Computed values

Within r2SCAN meta-GGA, a ScRu/InAlAs2(001) Schottky contact is found to have an areal energy density of the interface of -0.48 J/m^2. Within r2SCAN meta-GGA, an YGe/AlAs(110) Schottky contact is found to have an areal energy density of the interface of -0.40 J/m^2. Within r2SCAN meta-GGA, a TaPd3/Ge(110) Schottky contact is found to have an areal energy density of the interface of 0.59 J/m^2. MoSi2 on O-terminated diamond(001) was studied in r2SCAN meta-GGA, where its areal energy density of the interface equals -1.27 J/m^2. Within r2SCAN meta-GGA, a V5Si3/Si(110) Schottky contact is found to have an areal energy density of the interface of 1.62 J/m^2. a Pd2As/β-Ga2O3(-201) Schottky contact was studied in r2SCAN meta-GGA, where its areal energy density of the interface equals 1.60 J/m^2.